DFT results

Q: What does r2SCAN meta-GGA give for intermetallic IrZn [C2/m]?
A: The plasma energy ħω_p is 4.76 eV, the √⟨v_F²⟩ is 6.82 ×10⁵ m/s, the resistivity–mean free path product (ρλ) is 15.9 ×10⁻¹⁶ Ω m², the plasma frequency along the direction where it is lowest is 3.14 eV, the plasma frequency along the direction where it is highest is 5.72 eV and the best-axis ρλ is 12.1 ×10⁻¹⁶ Ω m².

Q: What does r2SCAN meta-GGA give for Ti₃CSe [Cmcm]?
A: The plasma energy ħω_p is 2.47 eV, the √⟨v_F²⟩ is 2.80 ×10⁵ m/s, the resistivity–mean free path product (ρλ) is 24.7 ×10⁻¹⁶ Ω m², the plasma frequency along the direction where it is lowest is 2.01 eV, the plasma frequency along the direction where it is highest is 2.72 eV and the best-axis ρλ is 20.4 ×10⁻¹⁶ Ω m².

Task: estimate the r2SCAN meta-GGA result for ScTiIr [P-62m].
Answer: plasma energy ħω_p 2.38 eV, √⟨v_F²⟩ 1.75 ×10⁵ m/s, resistivity–mean free path product (ρλ) 17.8 ×10⁻¹⁶ Ω m², plasma frequency along the direction where it is lowest 1.89 eV, plasma frequency along the direction where it is highest 3.14 eV and best-axis ρλ 11.5 ×10⁻¹⁶ Ω m²

Q: What does r2SCAN meta-GGA give for ScMg3Pd6 [P21/m]?
A: The plasma energy ħω_p is 3.88 eV, the √⟨v_F²⟩ is 5.85 ×10⁵ m/s, the resistivity–mean free path product (ρλ) is 20.5 ×10⁻¹⁶ Ω m², the plasma frequency along the direction where it is lowest is 3.28 eV, the plasma frequency along the direction where it is highest is 4.23 eV and the best-axis ρλ is 17.8 ×10⁻¹⁶ Ω m².

Task: estimate the r2SCAN meta-GGA result for Mg5Au3 [I4/mcm].
Answer: plasma energy ħω_p 5.16 eV, √⟨v_F²⟩ 7.98 ×10⁵ m/s, resistivity–mean free path product (ρλ) 15.8 ×10⁻¹⁶ Ω m², plasma frequency along the direction where it is lowest 4.99 eV, plasma frequency along the direction where it is highest 5.49 eV and best-axis ρλ 14.6 ×10⁻¹⁶ Ω m²

Q: What does r2SCAN meta-GGA give for FeCo4Zn2 [Cmmm]?
A: The plasma energy ħω_p is 6.06 eV, the √⟨v_F²⟩ is 5.35 ×10⁵ m/s, the resistivity–mean free path product (ρλ) is 9.93 ×10⁻¹⁶ Ω m², the plasma frequency along the direction where it is lowest is 5.88 eV, the plasma frequency along the direction where it is highest is 6.25 eV and the best-axis ρλ is 8.45 ×10⁻¹⁶ Ω m².

Task: estimate the r2SCAN meta-GGA result for La9Ru4In5 [I4/mmm].
Answer: plasma energy ħω_p 2.22 eV, √⟨v_F²⟩ 2.71 ×10⁵ m/s, resistivity–mean free path product (ρλ) 29.2 ×10⁻¹⁶ Ω m², plasma frequency along the direction where it is lowest 2.04 eV, plasma frequency along the direction where it is highest 2.55 eV and best-axis ρλ 26.1 ×10⁻¹⁶ Ω m²

Q: What does r2SCAN meta-GGA give for intermetallic CaZn₂Ga₄ [C2/m]?
A: The plasma energy ħω_p is 5.07 eV, the √⟨v_F²⟩ is 9.91 ×10⁵ m/s, the resistivity–mean free path product (ρλ) is 20.1 ×10⁻¹⁶ Ω m², the plasma frequency along the direction where it is lowest is 3.32 eV, the plasma frequency along the direction where it is highest is 6.65 eV and the best-axis ρλ is 12.1 ×10⁻¹⁶ Ω m².

Q: What does r2SCAN meta-GGA give for BaPt4Ga4 [P42/nmc]?
A: The plasma energy ħω_p is 3.89 eV, the √⟨v_F²⟩ is 5.64 ×10⁵ m/s, the resistivity–mean free path product (ρλ) is 20.1 ×10⁻¹⁶ Ω m², the plasma frequency along the direction where it is lowest is 3.52 eV, the plasma frequency along the direction where it is highest is 4.07 eV and the best-axis ρλ is 18.6 ×10⁻¹⁶ Ω m².

Task: estimate the r2SCAN meta-GGA result for the calcium palladium antimonide CaPd₃Sb [Imma].
Answer: plasma energy ħω_p 3.57 eV, √⟨v_F²⟩ 6.00 ×10⁵ m/s, resistivity–mean free path product (ρλ) 25.4 ×10⁻¹⁶ Ω m², plasma frequency along the direction where it is lowest 2.59 eV, plasma frequency along the direction where it is highest 4.06 eV and best-axis ρλ 21.4 ×10⁻¹⁶ Ω m²

Task: estimate the r2SCAN meta-GGA result for intermetallic MgPt₂Sn₂ [Pmmn].
Answer: plasma energy ħω_p 5.30 eV, √⟨v_F²⟩ 8.66 ×10⁵ m/s, resistivity–mean free path product (ρλ) 15.7 ×10⁻¹⁶ Ω m², plasma frequency along the direction where it is lowest 3.46 eV, plasma frequency along the direction where it is highest 6.18 eV and best-axis ρλ 11.9 ×10⁻¹⁶ Ω m²

Task: estimate the r2SCAN meta-GGA result for intermetallic MgPtAu₄ [C2/c].
Answer: plasma energy ħω_p 6.10 eV, √⟨v_F²⟩ 8.40 ×10⁵ m/s, resistivity–mean free path product (ρλ) 11.7 ×10⁻¹⁶ Ω m², plasma frequency along the direction where it is lowest 5.59 eV, plasma frequency along the direction where it is highest 6.40 eV and best-axis ρλ 10.4 ×10⁻¹⁶ Ω m²

Task: estimate the r2SCAN meta-GGA result for RhCu2Au [P4/mmm].
Answer: plasma energy ħω_p 4.21 eV, √⟨v_F²⟩ 3.30 ×10⁵ m/s, resistivity–mean free path product (ρλ) 11.3 ×10⁻¹⁶ Ω m², plasma frequency along the direction where it is lowest 4.18 eV, plasma frequency along the direction where it is highest 4.26 eV and best-axis ρλ 10.6 ×10⁻¹⁶ Ω m²

Task: estimate the r2SCAN meta-GGA result for intermetallic Nb₆PdPt [Pm-3].
Answer: plasma energy ħω_p 2.79 eV, √⟨v_F²⟩ 2.33 ×10⁵ m/s and resistivity–mean free path product (ρλ) 16.3 ×10⁻¹⁶ Ω m²

Task: estimate the r2SCAN meta-GGA result for intermetallic La₄NiZn [P2₁/m].
Answer: plasma energy ħω_p 2.57 eV, √⟨v_F²⟩ 2.78 ×10⁵ m/s, resistivity–mean free path product (ρλ) 22.2 ×10⁻¹⁶ Ω m², plasma frequency along the direction where it is lowest 2.46 eV, plasma frequency along the direction where it is highest 2.74 eV and best-axis ρλ 20.0 ×10⁻¹⁶ Ω m²

Task: estimate the r2SCAN meta-GGA result for the scandium hafnium arsenide Sc₂HfAs₃ [I4/mmm].
Answer: plasma energy ħω_p 4.41 eV, √⟨v_F²⟩ 7.72 ×10⁵ m/s, resistivity–mean free path product (ρλ) 19.8 ×10⁻¹⁶ Ω m², plasma frequency along the direction where it is lowest 4.37 eV, plasma frequency along the direction where it is highest 4.43 eV and best-axis ρλ 19.6 ×10⁻¹⁶ Ω m²